Simulation summary

r2SCAN meta-GGA gives stannite-type Cu₂FeGeSe₄ a net magnetic moment of 0.00 μB per formula unit.
rVV10 predicts that VSnS4 (P3m1) (remark: another spin order may be lower) has a total spin moment per formula unit of 1.00 μB.
r2SCAN meta-GGA predicts that Ti5N4 (I4/m) (remark: the magnetic order is undecided) has a magnetic moment of 0.00 μB per formula unit.
WC predicts that titanium iron cobalt silicide (TiFeCoSi) (#216) (remark: other calculations of this phase find no net moment) has a net moment of 1.00 μB/formula unit.
r2SCAN meta-GGA predicts that the La-Cu compound La₃Cu₂ (#139) has a total magnetic moment of 0.66 μB/formula unit.
DFT (PBE) predicts that cubic Laves phase NbCo₂ (remark: doubtful) has a magnetic moment of 0.11 μB/formula unit.
MS-B86bl gives the Mn-Fe-Co compound MnFe₃Co₃ (#42) (remark: another spin order may be lower) a magnetic moment per formula unit of 16.49 μB.
HSEsol gives LaNiSb (F-43m) a total magnetic moment per formula unit of 0.00 μB.